DFT results

We ran r²SCAN+U on Mg2NiCo2O5 in P-1, #2 and found that its volumetric mass density is 5.37 g cm⁻³ and its formation energy with respect to competing phases is 9 meV atom⁻¹.